formula	symmetry	theory	result
orthorhombic RbAlSiTe4	I222	r2SCAN+rVV10	unit cell volume (14 atoms) 518.8 Å³
orthorhombic ZrAs2O5	Pbcn	r2SCAN+rVV10	unit cell volume (Z = 4) 456.0 Å³; volume per atom 14.25 Å³
YSc2InN4	I4/mmm	PBEsol	unit cell volume 197.8 Å³; number of formula units Z 2
K2N3Br	P4/mbm	HSE06	unit cell volume (12 atoms) 266.6 Å³
Mg3Zn3Al8	Immm	r2SCAN	unit cell volume 493.6 Å³; number of formula units Z 2
orthorhombic BaSrPt2Sb6	Amm2	MACE-MPA-0 (machine-learned potential)	unit cell volume 565.7 Å³; number of formula units Z 2
hexagonal InRuAs	P-62m	optB88-vdW	unit cell volume 163.4 Å³; number of formula units Z 3
tetragonal lithium tantalate	P4/mbm	r2SCAN	unit cell volume 113.5 Å³; number of formula units Z 2
orthorhombic SnGe2Se3	Immm	WC	unit cell volume (12 atoms) 288.7 Å³; volume per atom 24.06 Å³
monoclinic ReNF	P21/c	r2SCAN	unit cell volume 144.8 Å³; number of formula units Z 4; volume per atom 12.07 Å³
orthorhombic CaMgGe3	Pmn21	r2SCAN+D3(BJ)	unit cell volume 240.6 Å³; number of atoms in the cell 10
tetragonal In2Ga2SbAs3	P4mm	HSE06	unit cell volume (8 atoms) 180.5 Å³
Pt4GeSi	P4/mmm	MACE-MPA-0 (machine-learned potential)	unit cell volume (6 atoms) 97.64 Å³
Sr5O3	Cmcm	r2SCAN	unit cell volume 4363 Å³; number of formula units Z 20
rhombohedral nickel titanate	R3c	r2SCAN+U	unit cell volume (hexagonal axes, Z = 6) 303.3 Å³; volume per atom 10.11 Å³
Ga6P3As2Sb	P-4m2	PET-MAD-S 1.6 (machine-learned potential)	unit cell volume 268.9 Å³; number of atoms in the cell 12
rhombohedral Mg4Hg3S6Se	R3m	r2SCAN	unit cell volume (hexagonal axes) 1032 Å³; number of atoms in the cell 42
gray tin (tin)	-	revTPSS	unit cell volume 280.5 Å³; number of atoms in the cell 8
monoclinic CrTiSe4	P2/m	r2SCAN+rVV10	unit cell volume (6 atoms) 126.7 Å³
rhombohedral zinc metasilicate	R3m	vdW-DF-C09	unit cell volume (hexagonal axes) 151.8 Å³; number of formula units Z 3
hexagonal La2Ga2I	P63/mmc	r2SCAN+rVV10	unit cell volume 279.4 Å³; number of atoms in the cell 10
CoZnSnO4	Imma	PBE+U	unit cell volume 336.3 Å³; number of formula units Z 4
orthorhombic Cs2ZnGe3Te8	P212121	revTPSS	unit cell volume (56 atoms) 2073 Å³
LuPd5Al4	P4/mmm	HSE06	unit cell volume 153.1 Å³; number of formula units Z 1; volume per atom 15.31 Å³